Simulation summary

With r²SCAN, we obtain for trigonal Fe8Sc3Ta (#156) a Sc 3d partial density of states at the Fermi level per eV per Sc atom of 0.20, a Ta 5d partial density of states at the Fermi level per eV per Ta atom of 0.48 and a Fe 3d partial density of states at the Fermi level per eV per Fe atom of 0.21.

With r²SCAN, we obtain for a neutral O vacancy in RuIrO4 (I41md) (site 8b at 0 0.19 0.75, O-rich) a defect formation energy of 3.9 eV.

With r²SCAN with HSE06 band edges, we obtain for F at the O position in cubic Ba4O19Sb6 (#197) (site 2a at 0 0 0, in the growth that favours it most) (remark: further charges may be stable) an E_form at the VBM (q = +1) of -2.79 eV and an E_form at the VBM (q = 0) of -0.07 eV.

Calculations on Cu2CdSiSe2S2 (C2) with HSE yield a theoretical minimum vertical gap between the valence and conduction bands of 1.91 eV.

With r²SCAN, we obtain for TaNb2In (Cmmm) an average Bader charge of Ta of 0.03 e, an average Bader charge of Nb of 0.21 e and an average Bader charge of In of -0.44 e.

With r²SCAN, we obtain for Cs2SiH6 (Fm-3m) (+2% uniaxial strain along [001]) a strain energy of 0.371 meV atom⁻¹ and a uniaxial stress σ (positive in tension) of 0.422 GPa.

With r²SCAN+rVV10, we obtain for triclinic C13H16N2O4 (#2) a hole effective mass at 17° from [1−10] of 0.52 mₑ and a hole effective mass at 3° from [110] of 2.0 mₑ.

With r²SCAN, we obtain for rhombohedral PbSSeSr (#160) an average volume per atom of 29 A^3/atom.